Calculated properties

We ran HSE06 hybrid DFT on a Vac_{O} center in A-type La2O3 (remark: another spin is within 0.1 eV) and found that its net magnetic moment of the defect with charge -2 is 2 μB.